First-principles data

We ran DFT-r2SCAN on Al₄Rh₂Zr₅ (space group Pbam) and found that its Zr 4d PDOS at E_F (states/eV/Zr atom) is 0.53, its Rh 4d PDOS at E_F (states/eV/Rh atom) is 0.26 and its Al 3p PDOS at E_F (states/eV/Al atom) is 0.16.
When MoCrNiRh (space group Pmmm) is calculated with DFT-r2SCAN, the Mo 4d PDOS at E_F (states/eV/Mo atom) is 0.56, the Cr 3d PDOS at E_F (states/eV/Cr atom) is 0.80, the Ni 3d PDOS at E_F (states/eV/Ni atom) is 0.52 and the Rh 4d PDOS at E_F (states/eV/Rh atom) is 0.57.
We ran rVV10 on C50H60N4S2 (space group P-1) (remark: doubtful: the cell isn't fully relaxed; without LO-TO splitting) and found that its maximum zone-center phonon frequency (no LO-TO splitting) is 3116 cm-1.
When BiNb₃P₆O₂₄ (space group R3) is calculated with DFT-r2SCAN (remark: signs depend on the cell's orientation), the electronic contribution to the electro-optic coefficient r33 is 0.75 pm/V, the electronic contribution to the electro-optic coefficient r11 is -0.43 pm/V, the electronic contribution to the electro-optic coefficient r13 is -0.28 pm/V, the electronic contribution to the electro-optic coefficient r22 is -0.41 pm/V, the electronic contribution to the electro-optic coefficient r41 is 0.00 pm/V and the electronic contribution to the electro-optic coefficient r51 is -0.29 pm/V.
We ran DFT-r2SCAN on VRuIn₂O₈ (space group P2/c) and found that its formation enthalpy is -1.8 eV atom⁻¹.
We ran DFT-r2SCAN on VNbGeC (space group P3̄m1) and found that its EFG V_zz (Nb) is 2.15 ×10²¹ V/m², its asymmetry parameter η of the Nb EFG tensor is 0.00, its Nb quadrupolar coupling constant C_Q (absolute value) is 16.6 MHz, its highest Nb NQR frequency is 2.77 MHz, its EFG V_zz (V) is -0.02 ×10²¹ V/m² and its EFG V_zz (Ge) is -15.8 ×10²¹ V/m².
We ran r2SCAN+U on CoBa₂KO₄ (space group I4/mmm) and found that its convex hull distance ΔE_hull is 29 meV per atom and its crystal density is 5.34 g/cm3.
We ran optB88-vdW on BaAg2SnTe4 (space group I222) and found that its lowest zone-center optical phonon frequency (negative if imaginary) is 21.85 cm-1.
When Ni15CuSb4 (space group P4/mmm) is calculated with DFT-r2SCAN, the magnetisation μ_0M is 0.060 T and the spin polarization P at the Fermi energy is -10 %.
When amorphous Si64Mg36 oxynitride with 29% N is calculated with r2SCAN+rVV10 (remark: a learned potential made the glass), the electronic dielectric constant is 2.93 and the zero-frequency dielectric constant is 7.63.
When ZnNiLi₂Sb₂ (space group F4̄3m) is calculated with DFT-r2SCAN, the formation enthalpy is -0.4 eV atom⁻¹.
When NpFeHgO₆ (space group P4₂nm) is calculated with r2SCAN+U, the calculated direct band gap is 0.67 eV and the calculated E_g^SOC is 0.42 eV.